Calculated properties

Crystal, Space group, Theory, Remark, Result
TiNbS, P4/nmm, GFN1-xTB (tight binding), doubtful: it relaxed to a cell whose proportions differ from the given one's by over 8%, cell volume V (6 atoms) 93.26 Å³
RbNaTiO3, Cmcm, HSE06 hybrid DFT, -, volume of the conventional unit cell (Z = 4) 360.2 Å³
KTbZnO3, Cmcm, r2SCAN meta-GGA, -, cell volume 391.7 Å³; number of formula units Z 4; volume per atom 16.32 Å³
Hf2TaPt6, Cmcm, r2SCAN meta-GGA, -, volume of the conventional unit cell 603.0 Å³; number of atoms in the cell 36
GeGaBiSe, P3m1, rev-vdW-DF2, -, unit-cell volume (4 atoms) 112.8 Å³
Rh5Cu3, R-3m, r2SCAN meta-GGA, -, volume of the unit cell (hexagonal axes) 312.7 Å³; number of formula units Z 3
BeFe2(TeO3)4, I-42d, r2SCAN+U, -, cell volume V 1167 Å³; number of formula units Z 4
CrGeO4, P-421m, r2SCAN meta-GGA, -, cell volume V (12 atoms) 113.1 Å³; volume per atom 9.422 Å³
Er3CuAu2Al3, P-62m, r2SCAN meta-GGA, -, conventional cell volume 176.6 Å³; number of formula units Z 1
La2Ni, Pnma, r2SCAN meta-GGA, -, conventional cell volume (12 atoms) 323.3 Å³; volume per atom 26.94 Å³
MgSc2ZrO6, Ibca, r2SCAN meta-GGA, -, volume of the conventional unit cell 947.2 Å³; number of atoms in the cell 80
ZrAuSiAs, P4/nmm, DFT (PBEsol), -, unit cell volume (8 atoms) 140.6 Å³
PbSi3, R3m, DFT (PBEsol), -, cell volume V (hexagonal axes) 291.4 Å³; number of atoms in the cell 12; volume per atom 24.28 Å³
W2CoIrSi2, R-3m, HSE03, -, "unit cell volume (hexagonal axes, 18 atoms) 283.1 Å³; volume per atom 15.73 Å³"
CsZnUSe3, Cmcm, r2SCAN+rVV10, -, unit cell volume 748.8 Å³; number of formula units Z 4
BSi2As, I-42d, r2SCAN+SOC, -, unit cell volume 259.7 Å³; number of atoms in the cell 16; volume per atom 16.23 Å³
Zr2Be2S, P-6m2, r2SCAN meta-GGA, -, unit cell volume 76.90 Å³; number of formula units Z 1
Ag3Bi2, C2/m, HSE06 hybrid DFT, -, cell volume V (Z = 2) 235.2 Å³
CaCrAs, P4/nmm, r2SCAN meta-GGA, -, unit cell volume (Z = 2) 125.4 Å³
ZrWSn2S8, C2/m, PET-MAD-S 1.6 (machine-learned potential), -, unit cell volume 563.5 Å³; number of atoms in the cell 24
AuAg, P-6m2, DFT (PBE), -, unit cell volume (2 atoms) 36.07 Å³; volume per atom 18.04 Å³
In3Ga5P8, P3m1, GFN1-xTB (tight binding), -, unit cell volume 377.9 Å³; number of atoms in the cell 16
LiB2C4, Amm2, DFT (PBEsol), -, conventional cell volume 128.8 Å³; number of formula units Z 2
SnGeO2, P4/nmm, vdW-DF-cx, -, volume of the unit cell 128.4 Å³; number of formula units Z 2
orthorhombic GdMnO3, -, r2SCANh, -, volume of the unit cell 231.0 Å³; number of formula units Z 4
Co2FeTl, Cmcm, r2SCAN meta-GGA, -, cell volume V 230.1 Å³; number of formula units Z 4
CaCuP, P6_3/mmc, DFT (PBEsol), -, volume of the conventional unit cell 107.0 Å³; number of formula units Z 2; volume per atom 17.84 Å³
Mg3Sn2O7, Cmc2_1, DFT (PBEsol), -, unit cell volume 532.7 Å³; number of formula units Z 4
SrCo2Ga2, Fddd, r2SCAN meta-GGA, -, cell volume 726.8 Å³; number of formula units Z 8
Rh, Fm-3m, DFT-LDA, -, unit cell volume 53.02 Å³; number of atoms in the cell 4
cubic WO3, -, r2SCAN meta-GGA, -, conventional cell volume (4 atoms) 55.21 Å³; volume per atom 13.80 Å³
HgPb2I2Cl2, Cm, r2SCAN+rVV10+SOC, -, cell volume 514.5 Å³; number of formula units Z 2; volume per atom 36.75 Å³